{"compound": "monoclinic CsLiFe2Br8", "space_group": "No. 12", "method": "r²SCAN+U+rVV10", "⟨V_Bader⟩(Cs) [Å³]": 40.0, "⟨V_Bader⟩(Li) [Å³]": 3.9, "⟨V_Bader⟩(Fe) [Å³]": 12.4, "⟨V_Bader⟩(Br) [Å³]": 39.3}
{"compound": "monoclinic niobium triselenide", "space_group": "No. 11", "system": "treated as non-magnetic", "experimental value": "NbSe3 (monoclinic, Pm): density 6.406 g/cm³", "method": "r²SCAN+rVV10", "mass per unit volume [g/cm3]": 6.41, "cohesive energy per atom [eV atom⁻¹]": 4.49, "Fermi-level density of states [per eV per atom]": 0.298}
{"compound": "R-3m PtCoO2(01-12) on P21/c Ag2SiS3(001)", "method": "r²SCAN+rVV10", "remark": "this method failed a lab check: work of separation", "work of separation [J m-2]": 0.71}
{"compound": "rhombohedral La2Rh", "space_group": "No. 166", "method": "r²SCAN", "B0 [GPa]": 26}
{"compound": "tetragonal Mg2Ir5SnB2", "space_group": "No. 127", "method": "r²SCAN", "minimum Ir–B interatomic distance [angstrom]": 2.16, "minimum Ir–Sn interatomic distance [angstrom]": 2.69, "minimum Mg–B interatomic distance [angstrom]": 2.74}
{"compound": "Rb2Ni3F8", "space_group": "C2/m", "method": "r²SCAN+U shifted to the HSE06 gap", "RI at 589 nm (almost normal to the bc plane)": 1.46, "refractive index at 589 nm at 3° to the c axis": 1.47, "n (E ∥ b, λ = 589 nm)": 1.47}
{"compound": "monoclinic Ba2N2Br", "space_group": "No. 15", "system": "-1.6% strain applied along the [100] axis", "method": "r²SCAN", "lattice parameter a [angstrom]": 15.83, "lattice parameter b [angstrom]": 4.412, "lattice parameter c [angstrom]": 7.257, "mass per unit volume [g/cm3]": 5.101, "avg. NN distance rNN [angstrom]": 2.210, "minimum first-shell distance around Br [angstrom]": 3.389}
{"compound": "tetragonal In5Bi3", "space_group": "No. 140", "system": "(110) surface plane", "method": "r²SCAN+rVV10", "surface formation energy [J m-2]": 0.53}
{"compound": "triclinic NbSbF10", "space_group": "No. 2", "method": "r²SCAN and r²SCAN+rVV10", "static εr": 5.5}
{"compound": "In15Bi4Sb", "space_group": "P4/mmm", "method": "r²SCAN+rVV10", "color coordinate L*": 92, "color coordinate a*": 2, "CIELAB b*": 1, "C* value in CIELAB color space": 2}
{"compound": "P213 FeSi(110) on F-43m AlP(110)", "method": "r²SCAN+rVV10 with HSE06 band edges", "Ev(FeSi) - Ev(AlP) [eV]": 1.19, "Ec(FeSi) - Ec(AlP) [eV]": 0.381}
{"compound": "rhombohedral Mg3CrTa3N8", "space_group": "No. 166", "method": "r²SCAN", "electric field gradient (EFG) Vzz at magnesium nuclei [×10²¹ V/m²]": -0.16, "EFG asymmetry parameter η at the Mg site": 0.38, "magnitude of e²qQ/h at the Mg site [MHz]": 0.771, "highest NQR transition frequency for Mg [MHz]": 0.225, "electric field gradient (EFG) Vzz at chromium nuclei [×10²¹ V/m²]": -2.05, "EFG asymmetry parameter η at the Cr site": 0.07}
{"compound": "hexagonal BaPtSb", "space_group": "No. 187", "method": "r²SCAN+rVV10", "⟨V_Bader⟩(Ba) [Å³]": 27.2, "⟨V_Bader⟩(Pt) [Å³]": 30.5, "⟨V_Bader⟩(Sb) [Å³]": 30.3}
{"compound": "cubic HfVF6", "space_group": "No. 225", "method": "r²SCAN", "remark": "the magnetic order is undecided", "max. atomic moment [μB]": 2.25, "saturation magnetic polarisation Js [T]": 0.26}
{"compound": "Nb2VMo", "space_group": "Fm-3m", "method": "HSE06", "wavenumber of the lowest-lying optical phonon at the Brillouin zone centre (negative if imaginary) [cm-1]": 206.3}
{"compound": "amorphous Al63Zr37 oxide", "method": "r²SCAN+rVV10", "remark": "a learned potential made the glass; this method failed its lab check; its conductivities tend to be low", "diffuson thermal conductivity (Allen-Feldman) at room temperature [W m⁻¹ K⁻¹]": 1.16, "α(300 K) [mm²/s]": 0.462}
{"compound": "Sr2PdGa3", "space_group": "Pmm2", "method": "r²SCAN", "bare Drude plasma energy [eV]": 4.29, "lowest bare plasma energy over all polarisations [eV]": 3.46, "energy of the lowest-lying plasmon [eV]": 11.25, "negative of the ratio of the real to the imaginary part of the permittivity at 633 nm": 0.40, "solar absorptance of an opaque sample [%]": 41, "T_lum (film thickness 10 nm) [%]": 41}
{"compound": "orthorhombic Bi2OSe2", "space_group": "No. 72", "method": "HSE06", "theoretical VBM–CBM gap [eV]": 1.66}
{"compound": "Ta3In", "space_group": "P4/mmm", "system": "+0.8% uniaxial strain along [001]", "method": "rMS-RPBEl", "volume [Å³ per atom]": 18.7}
{"compound": "triclinic La2W2O9", "space_group": "No. 2", "system": "lanthanum self-interstitial (La_i)", "method": "r²SCAN with HSE06 band edges", "number of unpaired electrons in the +3 charge state": 0.00, "number of unpaired electrons in the +2 charge state": 1, "number of unpaired electrons in the +1 charge state": 0.00, "number of unpaired electrons in the 0 charge state": 1}
{"compound": "Cs3OCl", "space_group": "Pnma", "system": "holes", "method": "r²SCAN + SOC", "remark": "The holes are so heavy that they may hop rather than move in bands, which the calculation assumes", "largest ratio of power factor to scattering time at room temperature [×10¹⁰ W/(m K² s)]": 8.7, "largest ratio of power factor to scattering time at 600 K [×10¹⁰ W/(m K² s)]": 10, "largest ratio of power factor to scattering time at 900 K [×10¹⁰ W/(m K² s)]": 11}
{"compound": "SrZn2P2(0001) with a red lead (100) overlayer", "method": "r²SCAN+rVV10", "work of separation [J m-2]": 0.590, "d_min (film–substrate) [angstrom]": 2.08, "dipole-induced potential shift at the interface [eV]": -0.187}
{"compound": "monoclinic Mg8RhAu2", "space_group": "No. 12", "method": "r²SCAN", "Im ε_inter at ħω = 3 eV": 7.5, "Im ε_inter at ħω = 5 eV": 3.2}
{"compound": "tetragonal ScPt9Ga2", "space_group": "No. 123", "method": "r²SCAN", "R at λ = 450 nm [%]": 66, "R at λ = 550 nm [%]": 61, "R at λ = 633 nm [%]": 54, "R at λ = 650 nm [%]": 53}
{"compound": "cubic Pt7Ge", "space_group": "No. 225", "system": "neutral germanium on the platinum site (Ge_Pt) (next to 12 Pt), Pt-rich limit, 32-atom supercell", "method": "r²SCAN+rVV10", "E_f [eV]": 0.57}
{"compound": "rhombohedral Sc2InO", "space_group": "No. 166", "method": "TM", "ΔHf [eV atom⁻¹]": -1.76}
{"compound": "monoclinic potassium cyanamide", "space_group": "No. 12", "method": "r²SCAN", "ΔHf [eV atom⁻¹]": -0.60}
{"compound": "rhombohedral AuCrS2", "space_group": "No. 166", "method": "PBEsol+U", "static εr": 11.4}
{"compound": "amorphous Nb58Zr18Te24 oxide", "method": "r²SCAN+rVV10", "remark": "a learned potential made the glass", "harmonic heat capacity at 500 K [kJ/(kg K)]": 0.529, "harmonic heat capacity at 600 K [kJ/(kg K)]": 0.547}
{"compound": "Zr5Si3/zinc sulfide (001) contact", "method": "r²SCAN with HSE06 band edges", "remark": "this method failed a lab check: a barrier's change between two contacts on one III–V crystal; this method failed a lab check: a barrier's change between two nitrides or other such compounds on Si or Ge", "electron barrier height [eV]": 1.19, "hole barrier height [eV]": 2.17}
{"compound": "orthorhombic Ca2In3", "space_group": "No. 43", "method": "r²SCAN", "stiffness coefficient c11 [GPa]": 66.9, "stiffness coefficient c12 [GPa]": 32.2, "stiffness coefficient c13 [GPa]": 21.4, "stiffness coefficient c22 [GPa]": 60.7, "stiffness coefficient c23 [GPa]": 27.1, "stiffness coefficient c33 [GPa]": 71.7}
{"compound": "VFeCu", "space_group": "Cmcm", "method": "r²SCAN + SOC", "spin-only saturation magnetization μ₀M_s [T]": 0.15}